r²SCAN predicts that RhV$_3$Ti$_2$ [R$\bar{3}$m] has a volume of the unit cell (hexagonal axes, Z = 3) of 266.0 Å³ and a volume per atom of 14.78 Å³. LDA gives YGe2 [C2/m] a volume of the unit cell of 249.4 Å³, a number of formula units Z of 4 and a volume per atom of 20.79 Å³. r2SCAN+D3(BJ) predicts that C$_2$BrNO [P$\bar{1}$] has a volume of the unit cell (10 atoms) of 189.1 Å³. r2SCAN+rVV10 predicts that elpasolite Cs2NaLaCl6 [Fm-3m] has a volume of the unit cell (Z = 4) of 1289 Å³. LDA gives TiVC2 [P4/mmm] a volume of the unit cell (Z = 1) of 36.34 Å³. GGA-PBEsol gives B$_4$PAsSb$_2$ [Amm2] a volume of the unit cell of 241.7 Å³ and a number of formula units Z of 2. r²SCAN gives Cd$_3$Hg$_2$SeS$_4$ [I$\bar{4}$m2] a volume of the unit cell of 526.0 Å³ and a number of formula units Z of 2. r²SCAN predicts that SnZrO$_4$ [P2/c] has a volume of the unit cell of 146.5 Å³, a number of formula units Z of 2 and a volume per atom of 12.21 Å³. r2SCAN+U gives Fe$_4$Cu$_2$CaBa$_4$F$_{28}$ [C2] a volume of the unit cell of 1088 Å³ and a number of atoms in the cell of 78. r²SCAN predicts that ReNb$_8$ [I4/mmm] has a volume of the unit cell (18 atoms) of 316.1 Å³. PET-MAD-S 1.6 (machine-learned potential) predicts that TaSi [I4$_1$md] has a volume of the unit cell of 134.8 Å³ and a number of formula units Z of 4. r²SCAN predicts that LuSr$_{23}$Ba$_8$O$_{32}$ [P4/mmm] has a volume of the unit cell of 1160 Å³ and a number of formula units Z of 1. HSEsol predicts that Pt$_2$Ni$_3$Co [P3m1] has a volume of the unit cell (6 atoms) of 75.17 Å³ and a volume per atom of 12.53 Å³. GGA-PBEsol predicts that PdTi$_2$N [P6$_3$/mmc] has a volume of the unit cell of 99.16 Å³, a number of formula units Z of 2 and a volume per atom of 12.40 Å³. GGA-PBEsol predicts that GaB$_2$N$_2$As [P3m1] has a volume of the unit cell (Z = 1) of 62.00 Å³ and a volume per atom of 10.33 Å³. r²SCAN gives SrGa12O19 [P63mc] a volume of the unit cell (64 atoms) of 664.3 Å³ and a volume per atom of 10.38 Å³. GGA-PBEsol gives Sc3GaO6 [R3] a volume of the unit cell (hexagonal axes) of 333.2 Å³, a number of formula units Z of 3 and a volume per atom of 11.11 Å³. PET-OMat-S (machine-learned potential) gives Ni$_3$CoGe$_2$ [P3m1] a volume of the unit cell of 141.4 Å³ and a number of formula units Z of 2. RPBE gives K$_3$B$_6$O$_{10}$Cl (KBOC) [R3m] a volume of the unit cell (hexagonal axes, 60 atoms) of 848.4 Å³ and a volume per atom of 14.14 Å³. r²SCAN predicts that K$_2$BiF$_5$ (potassium pentafluorobismuthate(III)) [Pnma] has a volume of the unit cell of 556.5 Å³ and a number of atoms in the cell of 32. vdW-DF2 predicts that Ga$_5$Ba$_4$LiSe$_{12}$ [P$\bar{4}$2$_1$c] has a volume of the unit cell of 1353 Å³ and a number of formula units Z of 2. HISS+SOC predicts that TiAgCuFr$_2$Se$_4$ [C222] has a volume of the unit cell of 550.6 Å³, a number of formula units Z of 2 and a volume per atom of 30.59 Å³. GGA-PBEsol predicts that ordered In$_{0.75}$Al$_{0.25}$P$_{0.75}$As$_{0.25}$ [Pm] has a volume of the unit cell of 197.7 Å³ and a number of atoms in the cell of 8. r²SCAN gives Ti$_4$MgN$_5$ [I4/m] a volume of the unit cell (Z = 2) of 189.8 Å³. GGA-PBEsol predicts that Mo$_3$Ti$_3$Ge$_2$Si [P$\bar{6}$2m] has a volume of the unit cell of 136.0 Å³ and a number of atoms in the cell of 9. r²SCAN predicts that MoHfO$_5$ [Pmc2$_1$] has a volume of the unit cell (14 atoms) of 236.9 Å³ and a volume per atom of 16.92 Å³. r²SCAN gives SnPt$_7$ [Fm$\bar{3}$m] a volume of the unit cell (32 atoms) of 505.5 Å³. r²SCAN predicts that Ga$_2$Ca$_2$O$_5$ [Ima2] has a volume of the unit cell (36 atoms) of 438.4 Å³. r²SCAN predicts that Sc4AsSeS2 [Cmmm] has a volume of the unit cell (16 atoms) of 308.1 Å³. r²SCAN predicts that RbSr$_4$GdAg$_6$As$_6$O$_{24}$ [P$\bar{1}$] has a volume of the unit cell (42 atoms) of 638.8 Å³ and a volume per atom of 15.21 Å³. mBEEF predicts that PtI3 [P321] has a volume of the unit cell of 428.1 Å³ and a number of formula units Z of 3. r²SCAN predicts that Ag$_2$Hf [P6/mmm] has a volume of the unit cell of 54.95 Å³ and a number of formula units Z of 1.